SrIn<sub>2</sub>Se<sub>4</sub> in No. 70, lanthanum dopant on a strontium site (La<sub>Sr</sub>), site 8a at 0.12 0.12 0.12
functional: HSE06
remark: further charges may be stable
transition level above valence band (+1/0): 2.52 eV
transition level below conduction band (+1/0): 0.03 eV

SrLaAsSe in No. 160, nitrogen dopant on a selenium site (N<sub>Se</sub>)
functional: HSE06
transition level above valence band (0/-1): 0.03 eV
transition level below conduction band (0/-1): 1.33 eV

monoclinic HfO<sub>2</sub>, complex formed by a barium dopant on a hafnium site and a barium dopant on a hafnium site (Ba<sub>Hf</sub>–Ba<sub>Hf</sub>)
functional: HSE06
remark: Ba_Hf–Ba_Hf(-2) has rearranged away from the named sites
transition level above valence band (0/-2): 1.88 eV
transition level below conduction band (0/-2): 3.80 eV
transition level above valence band (-2/-4): 2.09 eV
transition level below conduction band (-2/-4): 3.60 eV

AgZnVO4 in I-4, V on Zn's site
functional: HSE06
remark: further charges may be stable
transition level above valence band (+3/+2): 0.23 eV
transition level below conduction band (+3/+2): 3.54 eV
transition level above valence band (+2/+1): 1.22 eV
transition level below conduction band (+2/+1): 2.54 eV
transition level above valence band (+1/0): 3.01 eV
transition level below conduction band (+1/0): 0.75 eV

BaP<sub>10</sub> in No. 36, germanium dopant on a phosphorus site (Ge<sub>P</sub>), site 4a at 0 0.41 0.22
functional: r²SCAN with HSE06 band edges
transition level above valence band (+1/0): 0.60 eV
transition level below conduction band (+1/0): 1.35 eV
transition level above valence band (0/-1): 0.83 eV
transition level below conduction band (0/-1): 1.11 eV

monoclinic ZrO<sub>2</sub> in No. 14, complex formed by a germanium dopant on a zirconium site and a germanium dopant on a zirconium site (Ge<sub>Zr</sub>–Ge<sub>Zr</sub>)
functional: PBE0
transition level above valence band (+1/0): 1.11 eV
transition level above valence band (0/-2): 4.09 eV
transition level above valence band (-2/-4): 4.50 eV

BaNb<sub>2</sub>O<sub>6</sub> in No. 55, hydrogen at an interstitial site (H<sub>i</sub>)
functional: HSE06
transition level above valence band (+1/-1): 3.86 eV
transition level below conduction band (+1/-1): 0.22 eV

Cu<sub>2</sub>MgO<sub>4</sub> in No. 88, chromium dopant on a magnesium site (Cr<sub>Mg</sub>)
functional: HSE06
remark: further charges may be stable
transition level above valence band (+2/+1): 1.17 eV
transition level below conduction band (+2/+1): 0.94 eV

ordered Mg<sub>0.5</sub>Zn<sub>0.5</sub>Se in No. 115, fluorine dopant on a selenium site (F<sub>Se</sub>)
functional: HSE06
transition level above valence band (+1/-1): 2.54 eV
transition level below conduction band (+1/-1): 0.40 eV

SbAs<sub>3</sub>Se<sub>6</sub> in No. 11, native selenium interstitial (Se<sub>i</sub>)
functional: HSE06
transition level above valence band (+2/0): 0.56 eV
transition level below conduction band (+2/0): 0.38 eV
transition level above valence band (0/-2): 0.83 eV
transition level below conduction band (0/-2): 0.11 eV

ordered Hf<sub>0.75</sub>Zr<sub>0.25</sub>O<sub>2</sub> in No. 1, zirconium monovacancy (V<sub>Zr</sub>)
functional: HSE06
transition level above valence band (-2/-4): 1.93 eV
transition level below conduction band (-2/-4): 3.85 eV

La<sub>4</sub>Bi<sub>2</sub>O<sub>9</sub> in No. 1, magnesium dopant on a lanthanum site (Mg<sub>La</sub>), site 1a at 0 0 0
functional: HSE06
remark: further charges may be stable
transition level above valence band (0/-1): 0.83 eV
transition level below conduction band (0/-1): 2.78 eV

chalcopyrite ZnSnSb<sub>2</sub>, tin-on-zinc antisite (Sn<sub>Zn</sub>)
functional: r²SCAN+rVV10 with HSE06 band edges
remark: further charges may be stable
transition level above valence band (+2/+1): 0.53 eV
transition level below conduction band (+2/+1): 0.04 eV

wurtzite AlN in No. 186, titanium at an interstitial site (Ti<sub>i</sub>)
functional: HSE06
transition level above valence band (+4/+3): 0.76 eV
transition level below conduction band (+4/+3): 4.84 eV
transition level above valence band (+3/+2): 2.20 eV
transition level below conduction band (+3/+2): 3.40 eV
transition level above valence band (+2/+1): 3.90 eV
transition level below conduction band (+2/+1): 1.70 eV

K<sub>3</sub>Na<sub>2</sub>SnP<sub>3</sub> in No. 64, phosphorus monovacancy (V<sub>P</sub>), site 16g at 0.16 0.22 0.6
functional: HSE06
remark: further charges may be stable
transition level above valence band (+2/+1): 0.02 eV
transition level below conduction band (+2/+1): 1.81 eV
transition level above valence band (+1/0): 1.50 eV
transition level below conduction band (+1/0): 0.33 eV

La<sub>3</sub>ZnGaSe<sub>7</sub> in No. 173, gallium monovacancy (V<sub>Ga</sub>)
functional: r²SCAN+rVV10 with HSE06 band edges
remark: further charges may be stable
transition level above valence band (+1/-1): 0.66 eV
transition level below conduction band (+1/-1): 1.79 eV
transition level above valence band (-2/-3): 1.14 eV
transition level below conduction band (-2/-3): 1.32 eV